At the LDA level, MoSeTe [P1] shows a D(E) averaged from about 0.4 eV below to about 0.4 eV above EF of 0.346 states/eV per atom.

According to r²SCAN, CdSi [Pnma, orthorhombic] (fixed MgSi cell) has a D(E) averaged from about 0.4 eV below to about 0.4 eV above EF of 0.239 states/eV per atom.

At the HLE17 level, LaIrSiN [P4/nmm, tetragonal] shows a D(E) averaged from about 0.4 eV below to about 0.4 eV above EF of 0.797 states/eV per atom.

At the HSEsol level, a neutral Al antisite on the In site (AlIn) (site 1 of 2) in ordered In0.75Al0.25As [R-3m, rhombohedral] (32-site supercell) shows a D(E) averaged from about 0.4 eV below to about 0.4 eV above EF of 0.400 states/eV per atom.

At the SCAN+rVV10 level, rock-salt InP [Fm-3m] shows a D(E) averaged from about 0.4 eV below to about 0.4 eV above EF of 0.478 states/eV per atom.

According to GGA-PBEsol, Ru5RhAl6 [Cmmm] has a D(E) averaged from about 0.4 eV below to about 0.4 eV above EF of 0.666 states/eV per atom.

According to rVV10, substitutional Y on the Sn site (YSn) in L12 Pt3Sn (1 out of 8) has a D(E) averaged from about 0.4 eV below to about 0.4 eV above EF of 0.385 states/eV per atom.

At the r²SCAN level, Al4NP2As [Pmm2, orthorhombic] shows a D(E) averaged from about 0.4 eV below to about 0.4 eV above EF of 0.021 states/eV per atom.

At the r²SCAN level, TiNbS4 [C2/m, monoclinic] shows a D(E) averaged from about 0.4 eV below to about 0.4 eV above EF of 0.408 states/eV per atom.

According to GGA-PBEsol, CaZnSn [P6_3mc, hexagonal] has a D(E) averaged from about 0.4 eV below to about 0.4 eV above EF of 0.127 states/eV per atom.

At the GGA-PBEsol level, VPt3 [Pm-3m] shows a D(E) averaged from about 0.4 eV below to about 0.4 eV above EF of 1.026 states/eV per atom, a spin polarization near the Fermi level of 65.11 % and a maximum site-projected spin moment of 1.434 μB. Measurements on VPt3 (phase not stated) find an ordered moment of 1 μB (for V, 1.7 K, atomically ordered).

According to GGA-PBEsol, TaNbW2Co8 [P3m1] (-3% uniaxial strain along [1-100]) has a D(E) averaged from about 0.4 eV below to about 0.4 eV above EF of 1.457 states/eV per atom, a strain energy per atom of 14.32 meV atom⁻¹ and a longitudinal stress in uniaxial tension (+) or compression (−) of -12.93 GPa.

At the rVV10 level, Ti2ZrMoS8 [P2/m, monoclinic] (-2.25% strain along [100], no Poisson relaxation) shows a D(E) averaged from about 0.4 eV below to about 0.4 eV above EF of 0.418 states/eV per atom, a spin polarization near the Fermi level of 4.23 %, a maximum site-projected spin moment of 0.400 μB, a strain energy per atom of 4.297 meV atom⁻¹ and a longitudinal stress in uniaxial tension (+) or compression (−) of -3.074 GPa.

According to r²SCAN, Ge substituting for As (site 1 of 2) in Y8SiAs4S3 [R-3m] (1 in 8) has a D(E) averaged from about 0.4 eV below to about 0.4 eV above EF of 0.207 states/eV per atom.

According to HLE17, Mg2YSi2 [I4/mmm, tetragonal] has a D(E) averaged from about 0.4 eV below to about 0.4 eV above EF of 0.429 states/eV per atom.

According to r²SCAN, CaPt3P [C2/m, monoclinic] has a D(E) averaged from about 0.4 eV below to about 0.4 eV above EF of 0.385 states/eV per atom.

At the r²SCAN level, Au2Pb2BiSb [P-4m2, tetragonal] (remark: doubtful) shows a D(E) averaged from about 0.4 eV below to about 0.4 eV above EF of 0.315 states/eV per atom.

According to vdW-DF, Nb3Ti5C8 [R3m, rhombohedral] has a D(E) averaged from about 0.4 eV below to about 0.4 eV above EF of 0.278 states/eV per atom.

At the GGA-PBEsol level, a neutral In antisite on the Te site (InTe) (site 1 of 3) in ordered In0.6Ga0.4Te [C2/m, monoclinic] (30-site supercell) shows a D(E) averaged from about 0.4 eV below to about 0.4 eV above EF of 0.359 states/eV per atom.

At the LDA level, Cu3Te6BrCl2 [P1] (on the lattice of Au3Te6BrCl2) shows a D(E) averaged from about 0.4 eV below to about 0.4 eV above EF of 0.288 states/eV per atom.

At the r2SCAN+SOC level, a neutral vacancy on the Au sublattice (VAu) in AuCu3Zn4 [P4/mmm, tetragonal] (32-site supercell) shows a D(E) averaged from about 0.4 eV below to about 0.4 eV above EF of 0.251 states/eV per atom.

According to HSE, Sc4AuZnGa2 [R-3m, rhombohedral] has a D(E) averaged from about 0.4 eV below to about 0.4 eV above EF of 0.442 states/eV per atom.

According to r²SCAN, a neutral Ge-on-Au antisite in ZrAuGe2 [P4/mmm] (32-atom cell) has a D(E) averaged from about 0.4 eV below to about 0.4 eV above EF of 0.431 states/eV per atom.

At the LDA level, NbWB4 [R3m] (1 + 1 superlattice) shows a D(E) averaged from about 0.4 eV below to about 0.4 eV above EF of 0.244 states/eV per atom.

At the GGA-PBEsol level, ZrTiPt2Si4 [C2/m, monoclinic] (superlattice with 2/2 periodicity) shows a D(E) averaged from about 0.4 eV below to about 0.4 eV above EF of 0.308 states/eV per atom.

According to rev-vdW-DF2, Sr2Mo4Si3GeC2 [I4mm, tetragonal] has a D(E) averaged from about 0.4 eV below to about 0.4 eV above EF of 0.478 states/eV per atom.

At the GGA-PBEsol level, neutral C at an interstitial site (C_{i}) in Pt3Ag [P-6m2, hexagonal] (36-site supercell) shows a D(E) averaged from about 0.4 eV below to about 0.4 eV above EF of 1.000 states/eV per atom.

According to MVS, Ta3NbFe4Co4Ga4 [P-43m, cubic] ((111) biaxial strain, ε = +3%) has a D(E) averaged from about 0.4 eV below to about 0.4 eV above EF of 0.973 states/eV per atom, a spin polarization near the Fermi level of -44.88 % and a maximum site-projected spin moment of 2.090 μB.

According to GGA-PBEsol, a neutral Au antisite on the Ag site (AuAg) in AuAg2Sn [P4/mmm, tetragonal] (32-site supercell) has a D(E) averaged from about 0.4 eV below to about 0.4 eV above EF of 0.311 states/eV per atom.

At the HSE level, a neutral Bi antisite on the Mg site (BiMg) (site 3 of 5) in Mg14InBi [P4/mmm, tetragonal] (32-site supercell) shows a D(E) averaged from about 0.4 eV below to about 0.4 eV above EF of 0.365 states/eV per atom.

At the HSE level, a neutral vacancy on the Au sublattice (VAu) (site 2 of 3) in MnAu3 [Fmmm, orthorhombic] (32-site supercell) shows a D(E) averaged from about 0.4 eV below to about 0.4 eV above EF of 0.229 states/eV per atom, a total magnetization of the cell of 0.000 μB and a maximum site-projected spin moment of 4.584 μB.

At the GGA-PBEsol level, substitutional P on the Te site (PTe) (site 1 of 2) in Sc8Bi3AsTe4 [R-3m, rhombohedral] (1 out of 8) shows a D(E) averaged from about 0.4 eV below to about 0.4 eV above EF of 0.496 states/eV per atom.